Crystal; Space group; Method; Result
Ba₅In₅Sr₂; R-3m; r2SCAN; "real part of the dielectric function at 633 nm -6.2; absorptive part ε2 of the complex permittivity for 633 nm light 11"
Ca₂N₂Ni; I4/mmm; r2SCAN and HSE06; highest polar LO phonon frequency 859 cm⁻¹
C₅H₁₄N₂O₇Se₂V; P2₁; r2SCAN+rVV10; "E_hull 220 meV per atom; cohesive energy 4.23 eV/atom; crystallographic density Dx 2.40 g/cm^3"
CaCu₄P₂; P4₂/mnm; r2SCAN; electron-phonon resistivity at 300 K 17 μΩ cm